Simulation summary

Ge1 Pb1 Se2 (space group No. 8) / rev-vdW-DF2 / volume of the unit cell (Z = 2): 230.9 Å³
MnV2O6 (space group C2/m) / r²SCAN+U / volume of the unit cell (36 atoms): 675.7 Å³ / volume per atom: 18.77 Å³